NbV₅W₆ [Immm, orthorhombic] by DFT-r2SCAN => field gradient Vzz (Nb) -0.95 ×10²¹ V/m², field gradient's asymmetry (Nb) 0.80, quadrupole coupling size (Nb) 7.36 MHz, highest NQR line (Nb) 1.16 MHz
calcium tantalum oxynitride [Pmc2₁, orthorhombic], p-type conduction by r2SCAN+SOC => Seebeck coefficient at 900 K (doping 1e+18 per cm³) 742 μV/K, Seebeck coefficient at 900 K (doping 1e+19 per cm³) 543 μV/K, Seebeck coefficient at 900 K (doping 1e+20 per cm³) 345 μV/K, Seebeck coefficient at 900 K (doping 1e+21 per cm³) 147 μV/K
LiBaLaTeO6 [F-43m] by DFT-r2SCAN => energy above hull 23 meV/atom, cohesive energy 5.18 eV/atom, density 6.57 g/cm³, formation energy with spin-orbit coupling -2.485 eV/atom
Ba₄VN₄ [P1̄, triclinic] by r2SCAN shifted to the HSE06 gap => refractive index at long wavelengths 3.53, electronic permittivity 12.4, refractive index at 589 nm 2.80, birefringence at long wavelengths 1.254, birefringence at 589 nm 0.192, onset of direct absorption at 1 per μm 0.46 eV
AlN (101̄0)/FeAs₂ (010) junction by r2SCAN+rVV10 => work of separation 1.56 J/m², shortest distance across 1.88 Å, interface dipole -0.721 eV
KAgCdSeS [P1̄, triclinic] by DFT-PBEsol => volume 26.7 Å³ per atom
MgCoMnF₆ [P3̄1c, trigonal] by r2SCAN+U => mean spins with what they induce (Co) 3 μB, mean spins with what they induce (Mn) 5 μB
La₃Mg₄Sn₄ [Immm, orthorhombic] by DFT-r2SCAN => plasma frequency 2.48 eV, rms Fermi velocity 3.97 ×10⁵ m/s, resistivity times mean free path 34.9 ×10⁻¹⁶ Ω m², lowest plasma frequency 1.51 eV, highest plasma frequency 2.92 eV, resistivity times mean free path along best axis 24.4 ×10⁻¹⁶ Ω m²
Cd5SSe3Te [R3m], -2.4% uniaxial strain along [11-20] by PET-MAD-S 1.6 (machine-learned potential) (remark: without LO-TO splitting) => highest zone-center phonon frequency 274 cm⁻¹
BiOSe(103) surface [I4/mmm, tetragonal], outermost layer OSe, subsurface 2 Bi, from the bulk band edges by DFT-r2SCAN => surface ionization energy 4.97 eV
Zr₃Co₈Al [R3m, rhombohedral] by DFT-r2SCAN => nearest neighbours (Co–Co) 2.41 Å, nearest neighbours (Zr–Co) 2.76 Å, nearest neighbours (Co–Al) 2.77 Å
Y₂Ni₄Zn₅ [Fmmm, orthorhombic] by DFT-r2SCAN => wavelength (dip in reflectance) 520 nm, reflectance (dip in reflectance) 50 %